Computed values

At the r2SCAN level, AlGa₇Sb₈ in No. 216 shows a Frohlich binding (hole) of 2 meV and a Frohlich binding (electron) of 1 meV.
According to r2SCAN, Ca₃Al₂O₆ (C3A) in No. 139 has a Frohlich binding (hole) of 268 meV and a Frohlich binding (electron) of 183 meV.